Simulation summary

With r2SCAN+U, we obtain for h-WO<sub>3</sub> (P6/mmm) a cell volume V (12 atoms) of 179.3 Å³.
With r²SCAN, we obtain for InAlGa2O6 (Cm) a cell volume V (20 atoms) of 223.3 Å³ and a volume per atom of 11.16 Å³.
Calculations on cubic Li<sub>2</sub>AgAl (F-43m) with PBEsol+D3(BJ) yield a cell volume V of 227.3 Å³ and a number of atoms in the cell of 16.
Calculations on monoclinic Hf<sub>2</sub>Zr<sub>2</sub>TaNb<sub>3</sub>Sn<sub>4</sub> (C2) with PET-OMat-S (machine-learned potential) yield a cell volume V of 510.9 Å³ and a number of formula units Z of 2.
With r²SCAN, we obtain for tetragonal Cd<sub>5</sub>OS<sub>4</sub> (I-4m2) a cell volume V (Z = 2) of 463.0 Å³ and a volume per atom of 23.15 Å³.
Calculations on monoclinic Co<sub>2</sub>Ni<sub>3</sub>Al<sub>5</sub> (C2/m) with HSE06 yield a cell volume V (Z = 2) of 230.3 Å³ and a volume per atom of 11.51 Å³.
Calculations on monoclinic CoPtSe<sub>4</sub> (P2/m) with r2SCAN+rVV10 yield a cell volume V of 114.4 Å³ and a number of formula units Z of 1.
Calculations on monoclinic Mg<sub>2</sub>ZrAgAuGa<sub>2</sub> (P2/m) with r²SCAN yield a cell volume V (14 atoms) of 264.9 Å³.
Calculations on Hf2Ni2AlAs (I-42d) with PBEsol yield a cell volume V of 394.6 Å³, a number of atoms in the cell of 24 and a volume per atom of 16.44 Å³.
With HISS, we obtain for cubic TiNb<sub>15</sub> (Pm-3m) a cell volume V of 285.3 Å³, a number of atoms in the cell of 16 and a volume per atom of 17.83 Å³.
With rVV10, we obtain for AlGa3Sn4Se4 (Pm) a cell volume V (12 atoms) of 356.0 Å³ and a volume per atom of 29.66 Å³.
Calculations on PrPd2Au3 (Imm2) with r²SCAN yield a cell volume V of 228.8 Å³ and a number of atoms in the cell of 12.
With SevenNet-0 (machine-learned potential), we obtain for tetragonal Ba<sub>2</sub>ZnAgN (P4/mmm) a cell volume V (Z = 1) of 133.9 Å³.
Calculations on tetragonal CuGa<sub>3</sub>P<sub>2</sub>Se<sub>2</sub> (P-4m2) with HSE06 yield a cell volume V of 169.9 Å³ and a number of formula units Z of 1.
With r²SCAN, we obtain for Na2CaMnP2O8 (P-3m1) a cell volume V (14 atoms) of 162.2 Å³.
With r²SCAN, we obtain for hexagonal MnPtSi (P-6m2) a cell volume V (Z = 1) of 43.68 Å³.
Calculations on NaSi5As2 (C2/m) with r²SCAN yield a cell volume V (Z = 4) of 713.0 Å³.
With PBEsol, we obtain for rhombohedral NbMoCo<sub>10</sub> (R-3) a cell volume V (hexagonal axes, 36 atoms) of 403.8 Å³.
With r2SCAN+rVV10, we obtain for tetragonal K<sub>2</sub>CaTe<sub>2</sub> (I4<sub>1</sub>/acd) a cell volume V of 6691 Å³ and a number of formula units Z of 32.
With r²SCAN, we obtain for Hf4Ag3PdCu4 (Pmm2) a cell volume V (12 atoms) of 197.7 Å³ and a volume per atom of 16.47 Å³.
Calculations on rhombohedral Cd<sub>5</sub>S<sub>3</sub>Se<sub>2</sub> (R3m) with r²SCAN yield a cell volume V (hexagonal axes) of 801.8 Å³ and a number of formula units Z of 3.
Calculations on orthorhombic BiGeRuO<sub>7</sub> (Cmc2<sub>1</sub>) with r2SCAN+rVV10 yield a cell volume V (40 atoms) of 528.0 Å³.
Calculations on tetragonal Nb<sub>3</sub>N<sub>4</sub> (I-4m2) with r²SCAN yield a cell volume V of 152.5 Å³, a number of atoms in the cell of 14 and a volume per atom of 10.89 Å³.
With LDA, we obtain for monoclinic ordered Hf<sub>0.5</sub>Ti<sub>0.5</sub>Ge<sub>0.5</sub>Si<sub>1.5</sub> (C2) a cell volume V (12 atoms) of 179.4 Å³.